Calculated properties

We ran r²SCAN on Fe3PtNi4 (space group P-1, #2) (remark: another spin order may be lower) and found that its net magnetic moment is 12.18 μB per formula unit.
When SrPd3P16F48 (space group F-43m, #216) is calculated with r²SCAN+rVV10 (remark: the magnetic order is undecided), the net magnetic moment is 2.00 μB per formula unit.
When La2YbO4 (space group Fd-3m, #227) is calculated with r²SCAN, the net magnetic moment is 0.00 μB per formula unit.
We ran r²SCAN+rVV10 on CsNaSnO3 (space group Cmcm, #63) and found that its net magnetic moment is 0.00 μB per formula unit.